## orthorhombic YCuS<sub>2</sub>(101)/monoclinic Bi<sub>2</sub>Se<sub>3</sub>O<sub>10</sub>(100) interface
r²SCAN+rVV10 results
work of separation: 0.48 J/m²
shortest distance across: 2.16 Å
interface dipole: 0.40 eV

## ordered Mg<sub>0.4</sub>Zn<sub>0.6</sub>Te [I-4m2]
hybrid DFT (HSE06) results
calculated band gap: 2.4 eV

## Sr<sub>2</sub>CaRuO<sub>6</sub> (strontium calcium ruthenium oxide) [P2<sub>1</sub>/c]
DFT (r2SCAN) results
field gradient Vzz (Sr): -4.04 ×10²¹ V/m²
field gradient's asymmetry (Sr): 0.36
quadrupole coupling size (Sr): 29.8 MHz
highest NQR line (Sr): 4.91 MHz
field gradient Vzz (Ca): 0.61 ×10²¹ V/m²
field gradient's asymmetry (Ca): 0.13

## TiIr<sub>3</sub>Zn<sub>2</sub> intermetallic [Cmmm]
DFT (r2SCAN) results
permittivity at 633 nm (ε1): 12
permittivity at 633 nm (ε2): 22

## Ca<sub>2</sub>Pd<sub>4</sub>Ga<sub>3</sub>Ge (calcium palladium gallium germanide) [P-4m2]
DFT (r2SCAN) results
states at the Fermi level per eV per atom of its element (Ca 3d): 0.45
states at the Fermi level per eV per atom of its element (Pd 4d): 0.32
states at the Fermi level per eV per atom of its element (Ga 4s): 0.073
states at the Fermi level per eV per atom of its element (Ga 4p): 0.61
states at the Fermi level per eV per atom of its element (Ge 4s): 0.051
states at the Fermi level per eV per atom of its element (Ge 4p): 0.52

## MgCo<sub>4</sub>Ga<sub>3</sub> intermetallic [R-3m]
DFT (r2SCAN) results
shear modulus: 93.0 GPa
Young's modulus: 226 GPa
Poisson ratio: 0.22
density: 8.05 g/cm³
hydrostatic bulk modulus: 133 GPa
universal anisotropy index: 0.37

## ZnC<sub>2</sub>H<sub>6</sub> [P2<sub>1</sub>/c]
r²SCAN+rVV10 results
bulk modulus: 11 GPa

## SnReS<sub>4</sub> (tin rhenium sulfide) [C2/m], at a pressure of 2 GPa
r²SCAN-L results
density of states within about 0.2 eV of the Fermi level: 0.495 states/eV per atom
spin polarisation near the Fermi level: 22.43 %
largest spin moment on one atom: 0.662 μB